DFT results

| Formula | Space group | Functional | Remark | Magnetic moment per formula unit [μB] |
|---|---|---|---|---|
| CoAlF6 | R-3, no. 148 | r2SCAN meta-GGA | another spin order may be lower | 4.0 |
| WNiP | P-62m | DFT-LDA | - | 0.00 |
| β-iron monoboride | Pnma, no. 62 | BLYP | - | 1.13 |
| Ca7PbTe8F48 | R3m | r2SCAN0 | - | 0.00 |
| Ba2Bi2Sb | Imm2, no. 44 | r2SCAN+rVV10 | - | 0.00 |
| Ta4OsSiB2 | I4/mcm | DFT (PBE) | - | 0.00 |
| KPdSn3 | I4mm, no. 107 | r2SCAN meta-GGA | - | 0.00 |
| CdIn3AsTe4 | P1 | r2SCAN+rVV10 | - | 0.00 |
| TiV3Mo8 | P-4m2 | DFT (PBEsol) | another spin order may be lower | 1.08 |
| Cd4P2I3 | Pa-3 | r2SCAN meta-GGA | - | 0.00 |
| CrPd4 | I4/m, no. 87 | r2SCAN+SOC | not the ground state | 3.51 |
| RuO2 | P42/mnm | r2SCAN meta-GGA | - | 0.00 |